With HSE06+SOC, we obtain for conduction-band electrons in SnZnCu₂Se₃S in P1, No. 1 a Seebeck coefficient at 900 K and a carrier concentration of 1e+18 cm⁻³ of -393 μV/K, a Seebeck coefficient at 900 K and a carrier concentration of 1e+19 cm⁻³ of -223 μV/K and a Seebeck coefficient at 900 K and a carrier concentration of 1e+20 cm⁻³ of -129 μV/K.